V(110) in contact with Li-terminated LiAlO2(101) | r2SCAN+rVV10 with HSE06 band edges | Ec − EF at the interface: 1.56 eV
tetragonal CuGa3As2Te2 (No. 115), Te-on-As antisite (Te_As) | HSE | trap level Et − Ev (+/0): 0.93 eV | trap depth Ec − Et (+/0): 0.00 eV
orthorhombic Gd(TeO3)Br (No. 62) | r²SCAN | Weiss temperature θW: -0.71 K
triclinic Sr(H2PO4)2 (No. 1) | HSE | calculated smallest direct gap: 7.68 eV | calculated energy gap including spin-orbit interaction: 7.61 eV